First-principles data

Crystal	Space group	Theory	Result
tetragonal In$_2$TeO$_6$	P4$_2$/mnm	r²SCAN	volume of the unit cell (Z = 2) 222.5 Å³
rhombohedral Mg$_2$NiAu$_3$	R$\bar{3}$m	optB88-vdW	volume of the unit cell (hexagonal axes, Z = 3) 325.9 Å³
tetragonal Fe$_9$Al	P4/mmm	r²SCAN	volume of the unit cell (10 atoms) 119.3 Å³
tetragonal AgIn$_5$	P4/mmm	r²SCAN	volume of the unit cell 145.7 Å³; number of formula units Z 1
wurtzite BeO	P63mc	PBEsol, at 300 K with vibrations, on the crystal relaxed again in that	volume of the unit cell (Z = 2) 27.92 Å³
NbZr2TiO8	I-4	WC	volume of the unit cell 260.3 Å³; number of atoms in the cell 24
orthorhombic Al$_3$P$_2$As	C222$_1$	GGA-PBEsol	volume of the unit cell (Z = 4) 509.8 Å³; volume per atom 21.24 Å³
cubic TiIrCuIn	F$\bar{4}$3m	GGA-PBEsol	volume of the unit cell (Z = 4) 244.2 Å³
orthorhombic La$_3$ZnCd	Cmcm	r²SCAN	volume of the unit cell (20 atoms) 604.4 Å³
orthorhombic ThBC	Cmcm	r²SCAN+rVV10	volume of the unit cell 175.0 Å³; number of formula units Z 4; volume per atom 14.58 Å³
trigonal Ca$_3$Ga$_3$Si$_2$SbO$_{14}$	P321	r²SCAN	volume of the unit cell 285.2 Å³; number of atoms in the cell 23
monoclinic Na$_3$LiSn$_2$O$_6$	C2/m	r²SCANh	volume of the unit cell 272.6 Å³; number of formula units Z 2
cubic K$_3$AlF$_6$	-	r²SCAN	volume of the unit cell (40 atoms) 624.4 Å³
LuAsO4	I41/amd	PET-OMAD-S (machine-learned potential)	volume of the unit cell (Z = 4) 313.3 Å³
monoclinic Y$_3$AsTe$_2$	C2/m	r²SCAN+rVV10	volume of the unit cell (Z = 4) 659.5 Å³
cubic NaCaP	F$\bar{4}$3m	r²SCAN+D3(BJ)	volume of the unit cell (12 atoms) 302.2 Å³; volume per atom 25.18 Å³
tetragonal Cd$_2$AsI	I$\bar{4}$2d	r²SCAN+rVV10	volume of the unit cell (Z = 4) 532.3 Å³; volume per atom 33.27 Å³
triclinic TlHSe	P$\bar{1}$	SevenNet-l3i5+D3(BJ) (machine-learned potential)	volume of the unit cell 152.9 Å³; number of atoms in the cell 6
trigonal Pb$_3$ZrTi$_2$O$_9$	P$\bar{3}$m1	r²SCAN+rVV10	volume of the unit cell 193.2 Å³; number of atoms in the cell 15
LiIn3	Pm-3m	GGA-PBEsol	volume of the unit cell (4 atoms) 88.92 Å³
diamond-structure Pb	-	GGA-PBE	volume of the unit cell 348.6 Å³; number of atoms in the cell 8
tetragonal Rb$_4$SeTe	P4/mmm	r²SCAN	volume of the unit cell 286.4 Å³; number of atoms in the cell 6
Cd2Hg4Se3Te3	P3m1	PET-OMat-S (machine-learned potential)	volume of the unit cell (Z = 1) 403.0 Å³; volume per atom 33.58 Å³
rhombohedral V$_2$Ta$_3$W$_2$C$_7$	R3m	r²SCAN	volume of the unit cell (hexagonal axes, Z = 3) 434.9 Å³